| Compound | Symmetry | Theory | Result |
|---|---|---|---|
| CoCu3 | I4/mmm | PET-OMat-S (machine-learned potential) | unit cell volume (Z = 2) 92.83 Å³ |
| Sr2AgO2Br | R-3m | r2SCAN meta-GGA | unit cell volume (hexagonal axes) 417.2 Å³; number of atoms in the cell 18 |